formula  space group  functional  conventional cell volume (Z = 4) [Å³]
bismuth tungstate  Aea2, orthorhombic  PET-OMAD-S (machine-learned potential)  495.5